First-principles data

Calculations on beryllium selenide [P4_2/mnm] with HSE06 yield a cell volume of 143.1 Å³, a number of formula units Z of 4 and a volume per atom of 17.89 Å³.